At the HSE06 level, Al on Hf's site in amorphous Hf2Si2O5N2 (mean over sites) (remark: this method missed its lab check in oxides; a learned potential made the glass; only 3 of 6 sites gave a value) shows a vertical level above valence band (charge 0 to -1) of 2.08 eV and a vertical level below conduction band (charge 0 to -1) of 2.33 eV.

At the HSE06 level, a V$_{\mathrm{O}}$ center in Si$_4$N$_2$O$_5$ glass (averaged over sites) (remark: this method missed its lab check in oxides; a learned potential made the glass; HSE06 spreads holes too much in silica; only 2 of 6 sites gave a value) shows a vertical level above valence band (charge 0 to +1) of -0.31 eV and a vertical level below conduction band (charge 0 to +1) of 5.52 eV.

At the HSE06 level, a B$_{\mathrm{i}}$ center in ZrO$_2$ glass (averaged over sites) (remark: this method missed its lab check; a learned potential made the glass; only 1 of 6 sites gave a value) shows a vertical level above valence band (charge +2 to +3) of 2.17 eV and a vertical level below conduction band (charge +2 to +3) of 3.11 eV.

At the HSE06 level, an O$_{\mathrm{i}}$ center in HfSiO$_4$ glass (averaged over sites) (remark: this method missed its lab check; a learned potential made the glass) shows a vertical level above valence band (charge +1 to 0) of 3.57 eV, a vertical level below conduction band (charge +1 to 0) of 2.37 eV, a vertical level above valence band (charge -1 to -2) of 4.35 eV, a vertical level below conduction band (charge -1 to -2) of 1.59 eV, a vertical level above valence band (charge -2 to -1) of 0.54 eV and a vertical level below conduction band (charge -2 to -1) of 5.42 eV.

According to HSE06, a V$_{\mathrm{O}}$ center in Al$_2$O$_3$ glass (averaged over sites) (remark: this method missed its lab check; a learned potential made the glass) has a vertical level above valence band (charge -1 to 0) of 3.91 eV, a vertical level below conduction band (charge -1 to 0) of 1.57 eV, a vertical level above valence band (charge -2 to -1) of 3.27 eV and a vertical level below conduction band (charge -2 to -1) of 2.21 eV.

According to HSE06, an Os$_{\mathrm{Si}}$ center in SiO$_2$ glass (averaged over sites) (remark: this method missed its lab check; a learned potential made the glass; HSE06 spreads holes too much in silica; often inside a band) has a vertical level above valence band (charge +1 to +2) of -0.70 eV, a vertical level below conduction band (charge +1 to +2) of 8.19 eV, a vertical level above valence band (charge -1 to -2) of 8.52 eV and a vertical level below conduction band (charge -1 to -2) of -1.04 eV.

According to HSE06, a Te$_{\mathrm{Ga}}$ center in InGaZnO$_4$ glass (averaged over sites) (remark: this method missed its lab check; a learned potential made the glass; often inside a band) has a vertical level above valence band (charge +2 to +3) of 0.05 eV, a vertical level below conduction band (charge +2 to +3) of 2.64 eV, a vertical level above valence band (charge +1 to +2) of -0.11 eV and a vertical level below conduction band (charge +1 to +2) of 2.80 eV.

At the HSE06 level, an Au$_{\mathrm{Hf}}$ center in HfO$_2$ glass (averaged over sites) (remark: this method missed its lab check; a learned potential made the glass) shows a vertical level above valence band (charge -2 to -3) of 4.45 eV, a vertical level below conduction band (charge -2 to -3) of 1.17 eV, a vertical level above valence band (charge -3 to -2) of 1.30 eV and a vertical level below conduction band (charge -3 to -2) of 4.32 eV.

At the HSE06 level, Ti on Hf's site in amorphous HfAl2O5 (mean over sites) (remark: this method missed its lab check; a learned potential made the glass) shows a vertical level above valence band (charge 0 to -1) of 5.17 eV, a vertical level below conduction band (charge 0 to -1) of 0.56 eV, a vertical level above valence band (charge -1 to 0) of 2.51 eV, a vertical level below conduction band (charge -1 to 0) of 3.22 eV, a vertical level above valence band (charge -2 to -1) of 4.08 eV and a vertical level below conduction band (charge -2 to -1) of 1.69 eV.

At the HSE06 level, a Nb$_{\mathrm{Ti}}$ center in SrTiO$_3$ glass (averaged over sites) (remark: this method missed its lab check; a learned potential made the glass) shows a vertical level above valence band (charge 0 to +1) of 2.74 eV and a vertical level below conduction band (charge 0 to +1) of 2.03 eV.

According to HSE06, a Ru$_{\mathrm{Hf}}$ center in La$_2$Hf$_2$O$_7$ glass (averaged over sites) (remark: this method missed its lab check; a learned potential made the glass; often inside a band) has a vertical level above valence band (charge +1 to +2) of -0.16 eV and a vertical level below conduction band (charge +1 to +2) of 5.52 eV.